Formula; Symmetry; Method; Result
CaCuBi; P63mc; DFT (PBE); "volume of the conventional unit cell 146.6 Å³; number of atoms in the cell 6"
CdHgZnTe3; P3m1; PET-MAD-S 1.6 (machine-learned potential); "volume of the unit cell (Z = 1) 198.0 Å³; volume per atom 33.00 Å³"
Ba2MgUS6; P21/c; r2SCAN+rVV10; volume of the conventional unit cell (20 atoms) 503.2 Å³
ordered Ga0.5Al0.5N; P3m1; DFT (PBEsol); volume of the conventional unit cell (4 atoms) 43.68 Å³